Computed values

With PBEsol+DMFT, we obtain for Rh2InP (Pmmn) an electronic heat capacity coefficient γ of 2.764 mJ/(mol K²).
Calculations on ScCl (R-3m) with r2SCAN+rVV10 yield an energy above hull of 0.0 meV/atom, a cohesive energy of 4.50 eV/atom, a states at Fermi level of 0.60 per eV per atom, an unenhanced Sommerfeld coefficient of 2.82 mJ/(mol K²) and a density of 2.91 g/cm³.
Calculations on tetragonal Al2Pd6Ge (P42/mnm) with r2SCAN meta-GGA yield an energy above hull of 87 meV/atom, a cohesive energy of 4.60 eV/atom, a states at Fermi level of 0.41 per eV per atom, an unenhanced Sommerfeld coefficient of 8.73 mJ/(mol K²) and a density of 9.72 g/cm³.
With PBEsol+DMFT, we obtain for rhombohedral ZnCu2Rh2 (R-3m) an electronic heat capacity coefficient γ of 11.000 mJ/(mol K²).
Calculations on Na2PdC2 (P-3m1) with r2SCAN meta-GGA yield a vibrational entropy (50 K) of 17.5 J/(mol K), a vibrational entropy (100 K) of 48.5 J/(mol K), a vibrational entropy (200 K) of 102.0 J/(mol K), a vibrational entropy (298 K) of 140.5 J/(mol K), a vibrational entropy (600 K) of 217.0 J/(mol K) and a vibrational entropy (1000 K) of 277.0 J/(mol K).
With r2SCAN meta-GGA, we obtain for cubic Ir7Sc4P6 (Im-3m) an energy above hull of 56 meV/atom, a cohesive energy of 6.13 eV/atom, a states at Fermi level of 0.37 per eV per atom, an unenhanced Sommerfeld coefficient of 14.8 mJ/(mol K²), a density of 11.26 g/cm³ and a formation energy with spin-orbit coupling of -1.028 eV/atom.
With r2SCAN meta-GGA, we obtain for MnFeRhGe (Pmn21) an energy above hull of 145 meV/atom, a cohesive energy of 4.56 eV/atom, a states at Fermi level of 0.55 per eV per atom, an unenhanced Sommerfeld coefficient of 5.16 mJ/(mol K²) and a density of 9.05 g/cm³.
Calculations on W2V2SSe7 (P3m1) (on the lattice of W2Mo2SSe7) with PBEsol+DMFT yield an electronic heat capacity coefficient γ of 30.30 mJ/(mol K²).
Calculations on SrLaMo2O8 (I-4) with r2SCAN+U yield a vibrational entropy (50 K) of 23 J/(mol K), a vibrational entropy (100 K) of 79 J/(mol K), a vibrational entropy (200 K) of 187 J/(mol K), a vibrational entropy (298 K) of 272 J/(mol K), a vibrational entropy (600 K) of 452 J/(mol K) and a vibrational entropy (1000 K) of 598 J/(mol K).
Experimentally, ZrF4 (C2/c) has a heat capacity of 103.4 J/(mol K) (298 K). Calculations on triclinic ZrF4 (zirconium tetrafluoride) (P-1) with r2SCAN meta-GGA yield an isochoric heat capacity (50 K) of 15.0 J/(mol K), an isochoric heat capacity (100 K) of 44.5 J/(mol K), an isochoric heat capacity (200 K) of 84.5 J/(mol K), an isochoric heat capacity (298 K) of 102.0 J/(mol K), an isochoric heat capacity (600 K) of 118.0 J/(mol K) and an isochoric heat capacity (1000 K) of 122.5 J/(mol K).
With r2SCAN+rVV10, harmonic, at constant volume, we obtain for rhombohedral La2SbTe (R-3m) a harmonic heat capacity at 298 K by r2SCAN of 97.6 J/(mol K).
Calculations on tetragonal CuTiSiP (P4/nmm) with PBEsol+DMFT yield an electronic heat capacity coefficient γ of 2.664 mJ/(mol K²).
Calculations on Ni4TeS3 (Pm) (on the lattice of Be4TeS3) with PBEsol+DMFT yield an electronic heat capacity coefficient γ of 18.304 mJ/(mol K²).
Calculations on monoclinic Sn2Zn2SbAs3 (C2) with r2SCAN+rVV10, harmonic, at constant volume yield a harmonic heat capacity at 298 K by r2SCAN of 189.6 J/(mol K).
With r2SCAN meta-GGA, we obtain for monoclinic SnAu8Cu2 (C2/m) an energy above hull of 38 meV/atom, a cohesive energy of 3.50 eV/atom, a states at Fermi level of 0.26 per eV per atom, an unenhanced Sommerfeld coefficient of 6.8 mJ/(mol K²), a density of 16.14 g/cm³ and a formation energy with spin-orbit coupling of -0.012 eV/atom.
Calculations on rhombohedral InCdSbS (R3m) with r2SCAN+rVV10 yield an isochoric heat capacity (50 K) of 41.2 J/(mol K), an isochoric heat capacity (100 K) of 70.4 J/(mol K), an isochoric heat capacity (200 K) of 90.0 J/(mol K), an isochoric heat capacity (298 K) of 95.2 J/(mol K), an isochoric heat capacity (600 K) of 98.4 J/(mol K) and an isochoric heat capacity (1000 K) of 99.2 J/(mol K).
With r2SCAN meta-GGA, we obtain for tetragonal Cu4La2Ge3Si (P-4m2) an energy above hull of 45 meV/atom, a cohesive energy of 4.53 eV/atom, a states at Fermi level of 0.35 per eV per atom, an unenhanced Sommerfeld coefficient of 8.1 mJ/(mol K²) and a density of 7.25 g/cm³.
With r2SCAN meta-GGA, we obtain for rhombohedral ZnIr3Np2 (R-3m) an energy above hull of 0.0 meV/atom, a cohesive energy of 5.96 eV/atom, a states at Fermi level of 0.78 per eV per atom, an unenhanced Sommerfeld coefficient of 11.04 mJ/(mol K²), a density of 17.27 g/cm³ and a formation energy with spin-orbit coupling of -0.694 eV/atom.
With r2SCAN meta-GGA, we obtain for monoclinic HfScLa2As4 (P2/m) an energy above hull of 27 meV/atom, a cohesive energy of 5.30 eV/atom, a states at Fermi level of 0.24 per eV per atom, an unenhanced Sommerfeld coefficient of 4.48 mJ/(mol K²), a density of 6.83 g/cm³ and a formation energy with spin-orbit coupling of -1.584 eV/atom.
Calculations on rhombohedral Ta2Zr3C5 (R-3m) with r2SCAN meta-GGA yield an energy above hull of 6 meV/atom, a cohesive energy of 8.02 eV/atom, a states at Fermi level of 0.24 per eV per atom, an unenhanced Sommerfeld coefficient of 5.8 mJ/(mol K²), a density of 9.47 g/cm³ and a formation energy with spin-orbit coupling of -0.914 eV/atom.
Calculations on nickel-silicon glass (64 at.% Ni and 36 at.% Si) with r2SCAN meta-GGA (remark: a learned potential made the glass; some cells are partly ordered) yield a vibrational entropy at 300 K of 3.21 k_B per atom and a zero-point energy of 43.8 meV/atom.
With r2SCAN meta-GGA, we obtain for rhombohedral Cu3Ni (R-3m) an energy above hull of 16 meV/atom, a cohesive energy of 4.07 eV/atom, a states at Fermi level of 0.43 per eV per atom, an unenhanced Sommerfeld coefficient of 4.04 mJ/(mol K²) and a density of 9.29 g/cm³.
Calculations on hexagonal InPdPtPr (P63mc) with PBEsol+DMFT yield an electronic heat capacity coefficient γ of 4.868 mJ/(mol K²).
With PBEsol+DMFT, we obtain for InTi2C MAX phase an electronic heat capacity coefficient γ of 3.084 mJ/(mol K²).
Calculations on rhombohedral Ir3Y2Ge (R-3m) with r2SCAN meta-GGA yield an energy above hull of 52 meV/atom, a cohesive energy of 6.47 eV/atom, a states at Fermi level of 0.59 per eV per atom, an unenhanced Sommerfeld coefficient of 8.28 mJ/(mol K²), a density of 12.86 g/cm³ and a formation energy with spin-orbit coupling of -0.881 eV/atom.
Calculations on orthorhombic PuPdSrSe3 (Cmcm) with r2SCAN meta-GGA yield a cohesive energy of 4.42 eV/atom, a states at Fermi level of 0.29 per eV per atom, an unenhanced Sommerfeld coefficient of 4.14 mJ/(mol K²), a density of 7.50 g/cm³ and a formation energy with spin-orbit coupling of -1.636 eV/atom.
Calculations on V-phase AlSc2Si2 with r2SCAN meta-GGA yield an energy above hull of 0.0 meV/atom, a cohesive energy of 4.94 eV/atom, a states at Fermi level of 0.31 per eV per atom, an unenhanced Sommerfeld coefficient of 3.60 mJ/(mol K²) and a density of 3.32 g/cm³.
Calculations on monoclinic NiBiLa2O6 (P21/c) with r2SCAN+U yield an energy above hull of 100 meV/atom, a states at Fermi level of 0.07 per eV per atom, an unenhanced Sommerfeld coefficient of 1.8 mJ/(mol K²), a density of 7.63 g/cm³ and a formation energy with spin-orbit coupling of -2.420 eV/atom.
Calculations on tetragonal Au5PdCa8 (I-4) with r2SCAN meta-GGA yield an energy above hull of 41 meV/atom, a cohesive energy of 3.42 eV/atom, a states at Fermi level of 0.58 per eV per atom, an unenhanced Sommerfeld coefficient of 19.0 mJ/(mol K²), a density of 6.39 g/cm³ and a formation energy with spin-orbit coupling of -0.725 eV/atom.
With r2SCAN meta-GGA, we obtain for cubic Al7Ni16Sc6 (Fm-3m) an energy above hull of 0.0 meV/atom, a cohesive energy of 4.87 eV/atom, a states at Fermi level of 0.75 per eV per atom, an unenhanced Sommerfeld coefficient of 51.0 mJ/(mol K²) and a density of 5.91 g/cm³.
With PBEsol+DMFT, we obtain for orthorhombic PtCo2 (Cmcm) (-3.6% axial strain along [100] at fixed cross-section) an electronic heat capacity coefficient γ of 44.70 mJ/(mol K²).
With r2SCAN meta-GGA, we obtain for monoclinic InPd2Mg8 (C2/m) an energy above hull of 12 meV/atom, a cohesive energy of 2.54 eV/atom, a states at Fermi level of 0.28 per eV per atom, an unenhanced Sommerfeld coefficient of 7.3 mJ/(mol K²) and a density of 3.98 g/cm³.